Calculated properties

When Cs$_2$F$_6$Hf (P$\bar{3}$m1) is calculated with r2SCAN, the cell volume V (9 atoms) is 175.9 Å³.
When Au$_2$O$_5$Pb (C2/c) is calculated with r2SCAN+rVV10, the cell volume V is 427.8 Å³, the number of atoms in the cell is 32 and the volume per atom is 13.37 Å³.
We ran TPSS on HfLaMg$_6$ (P4/mmm) and found that its cell volume (Z = 1) is 190.8 Å³.
When CaCl$_6$Eu$_2$ (P$\bar{3}$) is calculated with r2SCAN, the volume of the conventional unit cell is 224.0 Å³ and the number of atoms in the cell is 9.
We ran r2SCAN+rVV10 on Ti2InC (P63/mmc) and found that its unit-cell volume is 119.0 Å³, its number of atoms in the cell is 8 and its volume per atom is 14.88 Å³.
When (H3O)3Cd3(HCl)3I6ClF2 (Cm) is calculated with r2SCAN+rVV10, the unit cell volume (60 atoms) is 1171 Å³ and the volume per atom is 19.51 Å³.
When GeHg$_2$O$_4$ (Fddd) is calculated with r2SCAN+rVV10, the unit cell volume is 802.5 Å³, the number of atoms in the cell is 56 and the volume per atom is 14.33 Å³.
When CeZr2MoO8 (Cmmm) is calculated with r2SCAN+U, the cell volume V is 317.3 Å³ and the number of atoms in the cell is 24.
When Ge$_2$Li$_3$Ni$_3$ (P$\bar{4}$m2) is calculated with r2SCAN, the cell volume is 92.32 Å³ and the number of atoms in the cell is 8.
We ran WC on rock salt BrK and found that its volume of the conventional unit cell (8 atoms) is 281.4 Å³.
When MgAl2O4 (Pmn21) is calculated with r2SCAN, the unit cell volume (14 atoms) is 169.7 Å³.
When Ag$_2$CuO$_4$S (I4/mmm) is calculated with r2SCAN+D4, the cell volume is 405.1 Å³ and the number of formula units Z is 4.
When Hf2Br6Cl (P-1) is calculated with vdW-DF-cx, the unit cell volume (Z = 2) is 544.3 Å³.
When Ba$_5$Ni$_2$Sr$_3$ (Ibam) is calculated with r2SCAN, the unit-cell volume is 1980 Å³ and the number of formula units Z is 4.
When AsHgPSr$_2$ (Cmc2$_1$) is calculated with BLYP, the conventional cell volume (Z = 4) is 598.1 Å³.
We ran PBEsol on NiPd$_2$Sn$_4$ (P1) and found that its cell volume is 135.3 Å³ and its number of atoms in the cell is 7.